{"formula": "magnesium cadmium telluride Mg3CdTe4", "sg": "P-4m2", "case": "Te vacancy defect (Vac_{Te}), 2g site at (0, 0.5, 0.63), under growth conditions most favorable to the defect", "xc": "r2SCAN+rVV10 with HSE06 band edges", "formation energy (EF = Eg/2) [eV]": 2.02}
{"formula": "platinum arsenide Pt3As2", "sg": "Ibam", "xc": "r²SCAN", "spectral width of the hyperbolic regime [eV]": 0.00, "average imaginary part of the interband relative permittivity (800–2500 nm)": 43}
{"formula": "intermetallic TaPd6Au", "sg": "P4/mmm", "xc": "r²SCAN", "volume-normalized absorption cross section of a small nanosphere in water (400–700 nm) [μm²/μm³]": 10, "volume-normalized absorption cross section of a small nanosphere in water (700–1350 nm) [μm²/μm³]": 3.3}
{"formula": "Pbcn Mo2C(010) deposited on Im-3m W(110), lattice match 2", "xc": "r2SCAN+rVV10", "W_sep [J/m2]": 5.48, "shortest nearest-neighbour distance across the interface [Å]": 2.11, "contact potential difference Φ(Mo2C) − Φ(W) [eV]": -0.521}
{"formula": "Sr2Cu3O5", "sg": "Immm", "case": "-2.25% biaxial strain in the (001) plane", "xc": "PBEsol+DMFT", "largest screened d-shell local moment in the paramagnetic phase [μB]": 0.741, "max. d-shell μ_inst [μB]": 0.944}
{"formula": "KRbCd2Ir2Cl12", "sg": "C2", "case": "+1% uniaxial strain parallel to [100]", "xc": "r2SCANh", "theoretical band gap [eV]": 3.46}
{"formula": "zirconium cobalt germanide ZrCoGe", "sg": "Pnma", "xc": "r²SCAN", "Weiss temperature [K]": 269}
{"formula": "magnesium zinc cobalt oxide Mg30ZnCoO32", "sg": "P4/mmm", "xc": "r2SCAN+U", "absolute difference between majority- and minority-spin VBM energies [eV]": 0.02, "opposite-spin conduction band edge above the CBM [eV]": 1.05}
{"formula": "Sc2Mg2Cu2AuZn", "sg": "P-4m2", "xc": "r²SCAN", "interband imaginary permittivity ε″ at 3 eV": 9.4, "interband imaginary permittivity ε″ at 5 eV": 8.3}
{"formula": "intermetallic Li2AuCd2", "sg": "C2/m", "xc": "r²SCAN", "real permittivity ε′ at 633 nm": -18, "imaginary part of the dielectric function at 633 nm": 9.5}
{"formula": "francium cobalt iron fluoride FrCoFeF6", "sg": "Imma", "xc": "r2SCAN+U", "energy above hull (E_hull) [meV/atom]": 0.0, "D_calc [g/cm^3]": 5.18, "formation energy per atom including spin-orbit coupling [eV per atom]": -2.685}
{"formula": "indium gallium zinc oxide InGaZnO4", "sg": "P2/m", "case": "Al substituting for Ga next to the F interstitial (Al_{Ga}–F_{i}), ordered alloy phase", "xc": "HSE06", "remark": "Al_Ga–F_i(+1) can rearrange into a lower defect; Al_Ga–F_i can rearrange into a lower defect", "(+/2+) CTL above the VBM [eV]": 0.05, "(+/2+) CTL below the CBM [eV]": 2.94, "(0/+) CTL above the VBM [eV]": 0.41, "(0/+) CTL below the CBM [eV]": 2.57}
{"formula": "Mg(IO3)2", "sg": "P21", "case": "at 300 K", "xc": "r²SCAN", "a-axis phonon thermal conductivity κph [W/(m K)]": 2.9, "κph ∥ b [W/(m K)]": 1.6, "lattice thermal conductivity κl in the c direction [W/(m K)]": 2.8}
{"formula": "Ba3Pd8Pt", "sg": "R-3m", "xc": "r²SCAN", "resistivity–mean free path product along the worst axis [×10⁻¹⁶ Ω m²]": 56.0}
{"formula": "C14H10N4O4", "sg": "P-1", "case": "at p = 1.5 GPa", "xc": "HSE06+BSE", "Eb (lowest direct exciton) [eV]": 2.734}
{"formula": "SnPt2Se6", "sg": "P-3m1", "case": "at 8 GPa", "xc": "r2SCAN+D3(BJ)", "unit-cell parameter a [Å]": 3.722, "unit cell dimension c [Å]": 14.81, "D_calc [g/cm^3]": 9.185, "average nearest-neighbor distance [Å]": 2.547, "mean bond length between the Sn site and its 6 nearest neighbours [Å]": 2.662}
{"formula": "manganese gallium sulfide MnGa2S4", "sg": "Pm", "xc": "r2SCAN shifted to the HSE06 gap", "principal refractive index at 589 nm (axis inclined 37° to c)": 2.45, "n (E ∥ b, λ = 589 nm)": 2.46, "principal refractive index at 589 nm (37° from a)": 2.48}
{"formula": "yttrium cobalt vanadium nitride Y2CoVN4", "sg": "P2_1/c", "xc": "r²SCAN", "atomic volume [Å³ per atom]": 12.0}
{"formula": "lithium mercury palladium fluoride LiHgPd2F8", "sg": "C2/m", "xc": "HSE06", "magnitude of the largest Pd magnetic moment within atomic spheres [μB]": 0.31}
{"formula": "TiRuPdGa", "sg": "I-4m2", "xc": "HSE06", "atomic volume [Å³ per atom]": 14.2}
{"formula": "TiP2", "sg": "Pnma", "case": "electrons", "xc": "r2SCAN with spin–orbit coupling", "remark": "The undoped crystal's own electrons and holes change the coefficient by 10 μV/K or more up to 10²¹ per cm³ at 300 K, up to 10²¹ at 600 K and up to 10²¹ at 900 K, and the second set's often at heavier doping and lower temperature too. Those values hang on the overlap, and on giving electrons and holes the same relaxation time. r2SCAN can close a real gap", "S (300 K, doping 1e+18 cm⁻³) [μV/K]": -5, "S (300 K, doping 1e+21 cm⁻³) [μV/K]": -27}
{"formula": "BaMn(AsO4)2", "sg": "C2/m", "xc": "r2SCAN+U", "D_calc [g/cm^3]": 4.65, "E_hull (compound itself excluded from the hull) [meV/atom]": 3}
{"formula": "intermetallic Ni2Rh7Ir2", "sg": "P-1", "xc": "r²SCAN", "theoretical band gap with SOC [eV]": 0.00}
{"formula": "Ag3SF", "sg": "R3", "case": "holes", "xc": "HSE06 with spin–orbit coupling", "peak thermoelectric power factor per relaxation time at 300 K [×10¹⁰ W/(m K² s)]": 18, "peak thermoelectric power factor per relaxation time at 600 K [×10¹⁰ W/(m K² s)]": 47, "peak thermoelectric power factor per relaxation time at 900 K [×10¹⁰ W/(m K² s)]": 65}